With r²SCAN+rVV10, we obtain for BaGaSb (barium gallium antimonide) in P3m1 a Ba phonon band center of 85 cm-1, a Ga phonon band center of 135 cm-1 and a Sb phonon band center of 99 cm-1.
With r2SCAN, we obtain for Sr3Al2O6 in I4/mmm a Sr phonon band center of 158 cm-1, an Al phonon band center of 424 cm-1 and an O phonon band center of 413 cm-1.
With r2SCAN, we obtain for Ca2(Se2O5)(SeO3) in P-1 a Ca phonon band center of 210 cm-1, a Se phonon band center of 251 cm-1 and an O phonon band center of 418 cm-1.
Calculations on NbIrSi (niobium iridium silicide) in Pnma with r2SCAN yield an average phonon frequency of 234 cm-1, an equivalent Debye temperature for the first phonon frequency moment of 448 K, a largest gap in the vibrational density of states (VDOS) of 132 cm-1, a zero-point energy (ZPE) of 43.4 meV atom⁻¹ and a specific heat capacity at constant volume cV (T = 298 K) of 0.211 kJ/(kg K).
With r2SCAN, we obtain for tetragonal PbTiO3 in P4mm a Pb phonon band center of 79 cm-1, a Ti phonon band center of 325 cm-1 and an O phonon band center of 383 cm-1.
Calculations on yttrium titanium oxysulfide in I4/mmm with r2SCAN yield an Y phonon band center of 165 cm-1, a Ti phonon band center of 316 cm-1, an O phonon band center of 407 cm-1 and a S phonon band center of 249 cm-1.
With r²SCAN+U, we obtain for Sr2YMoO6 in P21/c a Sr phonon band center of 126 cm-1, an Y phonon band center of 205 cm-1, a Mo phonon band center of 257 cm-1 and an O phonon band center of 379 cm-1.
With r2SCAN, we obtain for IrBiP (iridium bismuth phosphide) in P2_1/c an Ir phonon band center of 146 cm-1, a Bi phonon band center of 114 cm-1 and a P phonon band center of 340 cm-1.
With r²SCAN+U, we obtain for platinum cobalt oxide delafossite a Co phonon band center of 367 cm-1, a Pt phonon band center of 147 cm-1 and an O phonon band center of 603 cm-1.
With r²SCAN+rVV10, we obtain for potassium hexaiodotechnetate in P2_1/c a K phonon band center of 90 cm-1, a Tc phonon band center of 152 cm-1 and an I phonon band center of 76 cm-1.
Calculations on Bi2SeS2 in R-3m with r²SCAN+rVV10 yield a Bi phonon band center of 74 cm-1, a Se phonon band center of 116 cm-1 and a S phonon band center of 196 cm-1.
Calculations on LaPd intermetallic in Cmcm with r2SCAN yield a La phonon band center of 86 cm-1 and a Pd phonon band center of 81 cm-1.
Calculations on Eu2H3Cl in P-3m1 with r2SCAN yield an average phonon frequency of 482 cm-1, an equivalent Debye temperature for the first phonon frequency moment of 925 K, a largest gap in the vibrational density of states (VDOS) of 319 cm-1, a zero-point energy (ZPE) of 89.6 meV atom⁻¹ and a specific heat capacity at constant volume cV (T = 298 K) of 0.281 kJ/(kg K).
Calculations on SeO2 in P42/mbc with r²SCAN+rVV10 yield a Se phonon band center of 238 cm-1 and an O phonon band center of 431 cm-1.
With r2SCAN, we obtain for YbPdH3 (ytterbium palladium hydride) in Pm-3m an Yb phonon band center of 80 cm-1, a Pd phonon band center of 118 cm-1 and a H phonon band center of 811 cm-1.
Calculations on K6CdTe4 (potassium cadmium telluride) in P6_3mc with r²SCAN+rVV10 yield a K phonon band center of 103 cm-1, a Cd phonon band center of 94 cm-1 and a Te phonon band center of 77 cm-1.
Calculations on K2SiAs2 in Ibam with r²SCAN+rVV10 yield a K phonon band center of 108 cm-1, a Si phonon band center of 330 cm-1 and an As phonon band center of 141 cm-1.
Calculations on high-temperature clinoenstatite (MgSiO3) in C2/c with r2SCAN yield a Mg phonon band center of 326 cm-1, a Si phonon band center of 597 cm-1 and an O phonon band center of 522 cm-1.
Calculations on NiMnTeO6 in P4_2nm with r²SCAN+U yield a Ni phonon band center of 248 cm-1, a Mn phonon band center of 333 cm-1, a Te phonon band center of 251 cm-1 and an O phonon band center of 478 cm-1.
With r2SCAN, we obtain for ScCu4In intermetallic in F-43m an average phonon frequency of 161 cm-1, an equivalent Debye temperature for the first phonon frequency moment of 308 K, a largest gap in the vibrational density of states (VDOS) of 9 cm-1, a zero-point energy (ZPE) of 29.9 meV atom⁻¹ and a specific heat capacity at constant volume cV (T = 298 K) of 0.342 kJ/(kg K).
With r2SCAN, we obtain for NbO2 in C2/m a Nb phonon band center of 250 cm-1 and an O phonon band center of 424 cm-1.
Calculations on SrAl4S7 in Pmn21 with r2SCAN yield a Sr phonon band center of 68 cm-1, an Al phonon band center of 335 cm-1 and a S phonon band center of 251 cm-1.
Calculations on A15 Zr3Au in Pm-3n with r2SCAN yield a Zr phonon band center of 143 cm-1 and an Au phonon band center of 88 cm-1.
With r2SCAN, we obtain for Sr2GdO4 (strontium gadolinium oxide) in Pbam an average phonon frequency of 243 cm-1, an equivalent Debye temperature for the first phonon frequency moment of 466 K, a largest gap in the vibrational density of states (VDOS) of 18 cm-1, a zero-point energy (ZPE) of 45.2 meV atom⁻¹ and a specific heat capacity at constant volume cV (T = 298 K) of 0.386 kJ/(kg K).
Calculations on MnGa4 intermetallic in Im-3m with r2SCAN yield a Mn phonon band center of 276 cm-1 and a Ga phonon band center of 146 cm-1.
With r2SCAN, we obtain for Mg14CdZnO16 (magnesium cadmium zinc oxide) in P4/mmm a Mg phonon band center of 336 cm-1, a Cd phonon band center of 174 cm-1, a Zn phonon band center of 183 cm-1 and an O phonon band center of 431 cm-1.
With r2SCAN, we obtain for Sr6Al7O16 (strontium aluminum oxide) in I-43d an average phonon frequency of 387 cm-1, an equivalent Debye temperature for the first phonon frequency moment of 742 K, a largest gap in the vibrational density of states (VDOS) of 185 cm-1, a zero-point energy (ZPE) of 71.9 meV atom⁻¹ and a specific heat capacity at constant volume cV (T = 298 K) of 0.549 kJ/(kg K).
With r2SCAN, we obtain for SrGa2Si2O8 in P21/c a Sr phonon band center of 122 cm-1, a Ga phonon band center of 256 cm-1, a Si phonon band center of 595 cm-1 and an O phonon band center of 504 cm-1.
With r2SCAN, we obtain for Ca2BeGe2O7 in P-42_1m a Ca phonon band center of 201 cm-1, a Be phonon band center of 661 cm-1, a Ge phonon band center of 301 cm-1 and an O phonon band center of 466 cm-1.
With r2SCAN, we obtain for CuGaCr4Se8 (copper gallium chromium selenide) in F-43m a Cu phonon band center of 125 cm-1, a Ga phonon band center of 169 cm-1, a Cr phonon band center of 226 cm-1 and a Se phonon band center of 163 cm-1.
Calculations on LaYCu2O2Se2 in P4mm with r2SCAN yield a La phonon band center of 138 cm-1, an Y phonon band center of 167 cm-1, a Cu phonon band center of 89 cm-1, an O phonon band center of 401 cm-1 and a Se phonon band center of 139 cm-1.
With r2SCAN, we obtain for Ca2Si9B36C in Cm a Ca phonon band center of 200 cm-1, a Si phonon band center of 358 cm-1, a B phonon band center of 679 cm-1 and a C phonon band center of 711 cm-1.